Simulation summary

According to HSE06 hybrid DFT, holes in rubidium sodium holmium fluoride (Rb2NaHoF6) in No. 87 (remark: The holes are so heavy that they may hop rather than move in bands, which the calculation assumes) has an absolute Seebeck coefficient S(T = 900 K) at doping level N = 1e+18 cm⁻³ of 924 μV/K, an absolute Seebeck coefficient S(T = 900 K) at doping level N = 1e+19 cm⁻³ of 726 μV/K, an absolute Seebeck coefficient S(T = 900 K) at doping level N = 1e+20 cm⁻³ of 528 μV/K and an absolute Seebeck coefficient S(T = 900 K) at doping level N = 1e+21 cm⁻³ of 329 μV/K.

At the HSE06 + spin-orbit coupling level, electron carriers in monoclinic Y2O3 shows an absolute Seebeck coefficient S(T = 900 K) at doping level N = 1e+18 cm⁻³ of -668 μV/K, an absolute Seebeck coefficient S(T = 900 K) at doping level N = 1e+19 cm⁻³ of -470 μV/K, an absolute Seebeck coefficient S(T = 900 K) at doping level N = 1e+20 cm⁻³ of -277 μV/K and an absolute Seebeck coefficient S(T = 900 K) at doping level N = 1e+21 cm⁻³ of -116 μV/K.